Simulation summary

crystal; symmetry; method; result
LaNi12B6; Cmc21; r2SCAN meta-GGA; "unit cell volume 771.4 Å³; number of atoms in the cell 76"
LaSbSe; I4/mmm; r2SCAN+rVV10; "unit cell volume 335.2 Å³; number of atoms in the cell 12"
WC-type MoN; P-6m2; SevenNet-l3i5 (machine-learned potential); unit cell volume (2 atoms) 20.58 Å³
Fe2CoAl; Immm; r2SCAN meta-GGA; unit cell volume (Z = 2) 94.64 Å³
Mg6ZnCd3; Cm; HSEsol; "unit cell volume 430.2 Å³; number of atoms in the cell 20"
BN; P-6m2; rev-vdW-DF2; unit cell volume (Z = 2) 35.52 Å³
TlInSe; C2/m; DFT (PBEsol); "unit cell volume 343.5 Å³; number of formula units Z 4"
K3Ta3Si2O13; P-62m; HSE06 hybrid DFT; "unit cell volume 560.3 Å³; number of formula units Z 2"